Calculated properties

compound	space group	method	result
Al (aluminum)	-	r2SCAN	enthalpy of formation 0.00 eV per atom
Fr4KCl5	Immm	r2SCAN+rVV10	effective electron mass in the a direction 0.36 m_0; electron effective mass along b 0.37 m_0; effective electron mass in the c direction 0.39 m_0